With r2SCAN, we obtain for YCoC (P4_2/mmc, No. 131) (temperature: 300 K) (remark: metallic, and in good metals electrons carry most of the heat; the lattice part leaves out scattering by electrons, so may be too high) a lattice thermal conductivity (a) of 47 W/(m K), a lattice thermal conductivity (b) of 47 W/(m K) and a lattice thermal conductivity (c) of 16 W/(m K).